Simulation summary

* cubic Ba4 Cu3 O9 Sn1 in Pm-3n, No. 223, evaluated at temperature T = 300 K: r2SCAN upper cut-off frequency enclosing 50% of the integrated spectral thermal conductivity κ(ω) for 100 nm grains 68 cm-1, upper cut-off frequency enclosing 90% of the integrated spectral thermal conductivity κ(ω) for 100 nm grains 197 cm-1
* monoclinic O4 V1 Zr1 in C2/m, No. 12, evaluated at temperature T = 300 K: r2SCAN+U upper cut-off frequency enclosing 50% of the integrated spectral thermal conductivity κ(ω) for 100 nm grains 83 cm-1, upper cut-off frequency enclosing 90% of the integrated spectral thermal conductivity κ(ω) for 100 nm grains 334 cm-1
* orthorhombic Cs1 Gd1 Mn1 Se3 in Cmcm, No. 63, evaluated at temperature T = 600 K: r2SCAN+rVV10 upper cut-off frequency enclosing 50% of the integrated spectral thermal conductivity κ(ω) for 100 nm grains 46 cm-1, upper cut-off frequency enclosing 90% of the integrated spectral thermal conductivity κ(ω) for 100 nm grains 136 cm-1
* tetragonal Fe1 Ge5 Mn2 in P-4n2, No. 118, evaluated at temperature T = 300 K: r2SCAN upper cut-off frequency enclosing 50% of the integrated spectral thermal conductivity κ(ω) for 100 nm grains 60 cm-1, upper cut-off frequency enclosing 90% of the integrated spectral thermal conductivity κ(ω) for 100 nm grains 219 cm-1
* monoclinic As1 Cr1 Se4 in C2/m, No. 12, evaluated at temperature T = 600 K: r2SCAN+rVV10 upper cut-off frequency enclosing 50% of the integrated spectral thermal conductivity κ(ω) for 100 nm grains 62 cm-1, upper cut-off frequency enclosing 90% of the integrated spectral thermal conductivity κ(ω) for 100 nm grains 122 cm-1
* monoclinic O1 S2 Tm2 in P21/c, No. 14, evaluated at temperature T = 600 K: r2SCAN upper cut-off frequency enclosing 50% of the integrated spectral thermal conductivity κ(ω) for 100 nm grains 52 cm-1, upper cut-off frequency enclosing 90% of the integrated spectral thermal conductivity κ(ω) for 100 nm grains 156 cm-1
* K2NaBP2 in C2/m, at 300 K: r2SCAN+rVV10 upper cut-off frequency enclosing 50% of the integrated spectral thermal conductivity κ(ω) for 100 nm grains 56 cm-1, upper cut-off frequency enclosing 90% of the integrated spectral thermal conductivity κ(ω) for 100 nm grains 129 cm-1
* K3Gd(PO4)2 in P21/m, at 300 K: r2SCAN upper cut-off frequency enclosing 50% of the integrated spectral thermal conductivity κ(ω) for 100 nm grains 54 cm-1, upper cut-off frequency enclosing 90% of the integrated spectral thermal conductivity κ(ω) for 100 nm grains 194 cm-1
* SrAsO3 in P1, at 300 K: r2SCAN upper cut-off frequency enclosing 50% of the integrated spectral thermal conductivity κ(ω) for 100 nm grains 44 cm-1, upper cut-off frequency enclosing 90% of the integrated spectral thermal conductivity κ(ω) for 100 nm grains 188 cm-1
* Li2CuP2O7 in C2/c, at 300 K: r2SCAN upper cut-off frequency enclosing 50% of the integrated spectral thermal conductivity κ(ω) for 100 nm grains 65 cm-1
* catamarcaite Cu6GeWS8, evaluated at temperature T = 300 K: r2SCAN upper cut-off frequency enclosing 50% of the integrated spectral thermal conductivity κ(ω) for 100 nm grains 43 cm-1, upper cut-off frequency enclosing 90% of the integrated spectral thermal conductivity κ(ω) for 100 nm grains 64 cm-1
* orthorhombic Au1 S3 Sc1 Sn1 in Cmcm, No. 63, evaluated at temperature T = 300 K: r2SCAN upper cut-off frequency enclosing 50% of the integrated spectral thermal conductivity κ(ω) for 100 nm grains 121 cm-1, upper cut-off frequency enclosing 90% of the integrated spectral thermal conductivity κ(ω) for 100 nm grains 221 cm-1